First-principles data

We ran MACE-MPA-0 (machine-learned potential) on LuSc2InN4 (space group P2/m) and found that its unit cell volume (Z = 1) is 97.45 Å³.
We ran PBEsol on Si5C (space group Imm2) and found that its unit cell volume (12 atoms) is 195.1 Å³ and its volume per atom is 16.26 Å³.
We ran r²SCAN on MgPtZn2 (space group I4/mmm) and found that its conventional cell volume (8 atoms) is 117.4 Å³.
We ran r²SCAN+rVV10 on Pu2Cl5 (space group C2/c) and found that its cell volume V (28 atoms) is 705.9 Å³.
We ran r²SCAN+U on K3Cr(PO4)2 (space group C2/m) and found that its unit cell volume is 369.6 Å³, its number of formula units Z is 2 and its volume per atom is 13.20 Å³.
We ran r²SCAN on Mg2PdPt (space group Cmmm) and found that its conventional cell volume (8 atoms) is 124.2 Å³ and its volume per atom is 15.53 Å³.
When Co2CuAu3In6 (space group P2/m) is calculated with PBEsol, the conventional cell volume is 239.5 Å³, the number of atoms in the cell is 12 and the volume per atom is 19.95 Å³.
When CsLi2Au4 (space group P4/mmm) is calculated with PBEsol, the volume of the unit cell is 148.8 Å³ and the number of formula units Z is 1.